DFT results

crystal  symmetry  theory  result
NaBaP3O9  P212121  PBEsol  volume of the unit cell 790.7 Å³; number of formula units Z 4; volume per atom 14.12 Å³
hexagonal Hf3C2As  P6_3/mmc, no. 194  PBEsol  volume of the unit cell (12 atoms) 172.1 Å³; volume per atom 14.34 Å³